{"compound": "Pt2RhAl", "space_group": "P4/mmm", "method": "PBEsol+DMFT", "Sommerfeld coefficient γ [mJ/(mol K²)]": 6.300}